Calculated properties

| formula | space group | theory | remark | result |
|---|---|---|---|---|
| C23H27BrO4 | P1, #1 | r2SCAN+rVV10 shifted to the HSE06 gap | - | E_onset (direct absorption, α = 1/μm) 3.76 eV; calculated blueshift of the absorption onset from the bandgap 0.01 eV; E_onset (direct absorption, α = 10/μm) 4.83 eV; linear absorption coefficient (direct transitions, 589 nm) 0.00 per μm; ideal PCE at 0.5 μm absorber thickness (direct transitions only) 0.3 % |
| Gd3Y5O12 | P1, #1 | DFT (r2SCAN) | the magnetic order is undecided | maximum magnetic moment on an individual atom 6.85 μB; volume magnetization μ0M 0.27 T; E(lowest non-FM order) − E(FM) -2 meV per magnetic atom |